Calculated properties

| compound | space group | method | largest component of the clamped Pockels tensor [pm/V] | clamped Pockels figure of merit n³r maximised over direction [pm/V] | max. n³r^S/ε (ε parallel to the field) [pm/V] |
|---|---|---|---|---|---|
| K6Si10O23 | Amm2 | at 0 K, r²SCAN | 1.51 | 5.34 | 0.68 |